First-principles data

Sr2ScO4 (I4/mmm)
functional: DFT (r2SCAN)
ΔH_f: -3.01 eV atom⁻¹

Co4Cu (I4/m)
functional: DFT (r2SCAN)
ΔH_f: 0.09 eV atom⁻¹

InTaP2O8 (C2/m)
functional: DFT (r2SCAN)
ΔH_f: -2.47 eV atom⁻¹

CuHg2GaSe4 (I-4)
functional: r²SCAN+rVV10
ΔH_f: -0.40 eV atom⁻¹

C13H12N4O2 (P-1)
functional: r²SCAN+rVV10
ΔH_f: -0.11 eV atom⁻¹

Nb2PdTe4 (C2/m)
functional: DFT (r2SCAN)
ΔH_f: -0.49 eV atom⁻¹

SrNb2 (Cmcm)
functional: DFT (r2SCAN)
ΔH_f: 0.05 eV atom⁻¹

NaNiPu2S4 (Cmcm)
functional: DFT (r2SCAN)
ΔH_f: -1.66 eV atom⁻¹

Hf3Sn2S8 (Pbam)
functional: r²SCAN+rVV10
ΔH_f: -1.39 eV atom⁻¹

Cs3KMg2Cl8 (P-3m1)
functional: r²SCAN+rVV10
ΔH_f: -2.28 eV atom⁻¹

GeSe3 (P21/m)
functional: r²SCAN+rVV10
ΔH_f: -0.05 eV atom⁻¹

Nb2Ru5SiB2 (P4/mbm)
functional: DFT (r2SCAN)
ΔH_f: -0.65 eV atom⁻¹